{"formula": "rhombohedral TlBiS2", "sg": "No. 166", "case": "S-on-Bi antisite defect (SBi)", "xc": "r2SCAN+rVV10 with HSE06 band edges", "ZPL position for electron capture by a center of charge 0 [eV]": 0.63, "d_FC (electron capture, initial charge state 0) [eV]": 0.27, "mean energy of the phonons coupled to electron capture by a center of charge 0 [meV]": 23, "lower-bound Huang-Rhys factor for capture of an electron by the defect with charge 0": 11.8, "classical electron capture barrier ΔE_b (initial charge 0) [eV]": 0.12, "PL peak position for radiative electron capture by the 0 charge state [eV]": 0.36}
{"formula": "Bi2AsS2", "sg": "C2/m", "case": "Bi vacancy, site 4i at 0.27 0 0.83", "xc": "r2SCAN+rVV10 with HSE06 band edges", "remark": "further charges may be stable", "zero-phonon line (ZPL) for hole capture at q = 0 [eV]": 0.43, "Franck–Condon relaxation energy on hole trapping by the 0 charge state [eV]": 0.57, "average phonon energy for hole capture in charge state 0 [meV]": 8, "lower limit of the Huang-Rhys parameter for hole capture at q = 0": 70.6, "classical hole capture barrier (q = 0) [eV]": 0.01}
{"formula": "rhombohedral Sc3GaO6", "sg": "No. 148", "case": "missing Ga atom (VGa), at (0, 0, 0.5) on the 3b Wyckoff position", "xc": "r2SCAN with HSE06 band edges", "ZPL position for electron capture by a center of charge -2 [eV]": 4.38, "d_FC (electron capture, initial charge state -2) [eV]": 1.02, "mean energy of the phonons coupled to electron capture by a center of charge -2 [meV]": 60, "lower-bound Huang-Rhys factor for capture of an electron by the defect with charge -2": 16.9, "classical electron capture barrier ΔE_b (initial charge -2) [eV]": 2.76, "PL peak position for radiative electron capture by the -2 charge state [eV]": 3.36}
{"formula": "sapphire (Al2O3)", "case": "O-site S (SO)", "xc": "r2SCAN with HSE06 band edges", "remark": "further charges may be stable", "ZPL position for electron capture by a center of charge +1 [eV]": 6.09, "d_FC (electron capture, initial charge state +1) [eV]": 1.13, "mean energy of the phonons coupled to electron capture by a center of charge +1 [meV]": 81, "lower-bound Huang-Rhys factor for capture of an electron by the defect with charge +1": 14.1, "classical electron capture barrier ΔE_b (initial charge +1) [eV]": 5.42, "PL peak position for radiative electron capture by the +1 charge state [eV]": 4.96}
{"formula": "orthorhombic BaSnS3", "sg": "No. 62", "case": "native S interstitial (S_i)", "xc": "r2SCAN+rVV10 with HSE06 band edges", "zero-phonon line (ZPL) for hole capture at q = 0 [eV]": 0.88, "Franck–Condon relaxation energy on hole trapping by the 0 charge state [eV]": 0.61}
{"formula": "8H-SiC", "sg": "No. 186", "case": "Si-site Al (AlSi), on the 2b lattice site, (x, y, z) = (1/3, 2/3, 0.75)", "xc": "HSE", "remark": "further charges may be stable", "ZPL position for electron capture by a center of charge 0 [eV]": 2.22, "d_FC (electron capture, initial charge state 0) [eV]": 0.34, "mean energy of the phonons coupled to electron capture by a center of charge 0 [meV]": 89, "lower-bound Huang-Rhys factor for capture of an electron by the defect with charge 0": 3.8, "classical electron capture barrier ΔE_b (initial charge 0) [eV]": 2.56, "PL peak position for radiative electron capture by the 0 charge state [eV]": 1.88}
{"formula": "ScIn(BO3)2", "sg": "R-3", "case": "Mg on In's site", "xc": "r2SCAN with HSE06 band edges", "remark": "further charges may be stable", "ZPL position for electron capture by a center of charge 0 [eV]": 4.78, "d_FC (electron capture, initial charge state 0) [eV]": 1.27, "mean energy of the phonons coupled to electron capture by a center of charge 0 [meV]": 90, "lower-bound Huang-Rhys factor for capture of an electron by the defect with charge 0": 14.0, "classical electron capture barrier ΔE_b (initial charge 0) [eV]": 2.44, "PL peak position for radiative electron capture by the 0 charge state [eV]": 3.51}
{"formula": "monoclinic Ca5Si2N6", "sg": "No. 12", "case": "missing N atom (VN), 4i position, fractional coordinates 0.36, 0, 0.07", "xc": "r2SCAN with HSE06 band edges", "remark": "further charges may be stable", "zero-phonon line (ZPL) for hole capture at q = -1 [eV]": 2.46, "Franck–Condon relaxation energy on hole trapping by the -1 charge state [eV]": 0.74, "average phonon energy for hole capture in charge state -1 [meV]": 66, "lower limit of the Huang-Rhys parameter for hole capture at q = -1": 11.1, "classical hole capture barrier (q = -1) [eV]": 1.00, "emission peak energy for radiative hole capture in charge state -1 [eV]": 1.72}
{"formula": "ferroelectric LiTaO3", "sg": "No. 161", "case": "Li-site Ti (TiLi)", "xc": "r2SCAN with HSE06 band edges", "zero-phonon line (ZPL) for hole capture at q = +2 [eV]": 3.91, "Franck–Condon relaxation energy on hole trapping by the +2 charge state [eV]": 1.10, "average phonon energy for hole capture in charge state +2 [meV]": 75, "lower limit of the Huang-Rhys parameter for hole capture at q = +2": 14.6, "classical hole capture barrier (q = +2) [eV]": 1.81, "emission peak energy for radiative hole capture in charge state +2 [eV]": 2.82}
{"formula": "rhombohedral MgAl2S4", "sg": "No. 166", "case": "Al-site Be (BeAl)", "xc": "r2SCAN+rVV10 with HSE06 band edges", "remark": "further charges may be stable", "ZPL position for electron capture by a center of charge 0 [eV]": 2.19, "d_FC (electron capture, initial charge state 0) [eV]": 0.56, "mean energy of the phonons coupled to electron capture by a center of charge 0 [meV]": 44, "lower-bound Huang-Rhys factor for capture of an electron by the defect with charge 0": 12.7, "classical electron capture barrier ΔE_b (initial charge 0) [eV]": 1.20, "PL peak position for radiative electron capture by the 0 charge state [eV]": 1.64}
{"formula": "monoclinic HfO2", "sg": "No. 14", "case": "Hf-site Nb (NbHf)", "xc": "r2SCAN with HSE06 band edges", "zero-phonon line (ZPL) for hole capture at q = 0 [eV]": 3.62, "Franck–Condon relaxation energy on hole trapping by the 0 charge state [eV]": 0.76, "average phonon energy for hole capture in charge state 0 [meV]": 76, "lower limit of the Huang-Rhys parameter for hole capture at q = 0": 10.0, "emission peak energy for radiative hole capture in charge state 0 [eV]": 2.86}
{"formula": "monoclinic BaBi2O4", "sg": "No. 12", "case": "Bi-site Sn (SnBi), 4i position, fractional coordinates 0.43, 0, 0.74", "xc": "r2SCAN+rVV10 with HSE06 band edges", "zero-phonon line (ZPL) for hole capture at q = -1 [eV]": 1.87, "Franck–Condon relaxation energy on hole trapping by the -1 charge state [eV]": 0.76, "average phonon energy for hole capture in charge state -1 [meV]": 39, "lower limit of the Huang-Rhys parameter for hole capture at q = -1": 19.4, "classical hole capture barrier (q = -1) [eV]": 0.40, "emission peak energy for radiative hole capture in charge state -1 [eV]": 1.11}
{"formula": "monoclinic Sr4BiI5", "sg": "No. 12", "case": "I-site Te (TeI), 4i position, fractional coordinates 0.33, 0, 0.15", "xc": "r2SCAN+rVV10 with HSE06 band edges", "remark": "further charges may be stable", "ZPL position for electron capture by a center of charge 0 [eV]": 1.51, "d_FC (electron capture, initial charge state 0) [eV]": 0.31, "mean energy of the phonons coupled to electron capture by a center of charge 0 [meV]": 14, "lower-bound Huang-Rhys factor for capture of an electron by the defect with charge 0": 22.5, "classical electron capture barrier ΔE_b (initial charge 0) [eV]": 1.16, "PL peak position for radiative electron capture by the 0 charge state [eV]": 1.20}
{"formula": "tetragonal Ta2RuPtSn2", "sg": "No. 122", "case": "missing Ta atom (VTa)", "xc": "r2SCAN with HSE06 band edges", "zero-phonon line (ZPL) for hole capture at q = -2 [eV]": 0.74, "Franck–Condon relaxation energy on hole trapping by the -2 charge state [eV]": 0.11, "average phonon energy for hole capture in charge state -2 [meV]": 20, "lower limit of the Huang-Rhys parameter for hole capture at q = -2": 5.4, "classical hole capture barrier (q = -2) [eV]": 0.95, "emission peak energy for radiative hole capture in charge state -2 [eV]": 0.64}
{"formula": "monoclinic RbAg3S2", "sg": "No. 12", "case": "S-site N (NS), 4i position, fractional coordinates 0.48, 0, 0.77", "xc": "r2SCAN with HSE06 band edges", "zero-phonon line (ZPL) for hole capture at q = -1 [eV]": 0.97, "Franck–Condon relaxation energy on hole trapping by the -1 charge state [eV]": 0.51, "average phonon energy for hole capture in charge state -1 [meV]": 15, "lower limit of the Huang-Rhys parameter for hole capture at q = -1": 33.6, "classical hole capture barrier (q = -1) [eV]": 0.10, "emission peak energy for radiative hole capture in charge state -1 [eV]": 0.46}
{"formula": "La3AgSiS7", "sg": "P63", "case": "S vacancy, site 6c at 0.12 0.59 0.77", "xc": "r2SCAN with HSE06 band edges", "remark": "further charges may be stable", "ZPL position for electron capture by a center of charge +1 [eV]": 1.54, "d_FC (electron capture, initial charge state +1) [eV]": 0.82, "mean energy of the phonons coupled to electron capture by a center of charge +1 [meV]": 33, "lower-bound Huang-Rhys factor for capture of an electron by the defect with charge +1": 24.9, "classical electron capture barrier ΔE_b (initial charge +1) [eV]": 0.16, "PL peak position for radiative electron capture by the +1 charge state [eV]": 0.73}